Ir<sub>4</sub>Co in R-3m was studied in DFT-r2SCAN, where its net moment per formula unit equals 2.08 μB.
Within DFT-r2SCAN, NpFe<sub>2</sub>Ge<sub>2</sub> in C2/m is found to have a net moment per formula unit of 0.00 μB.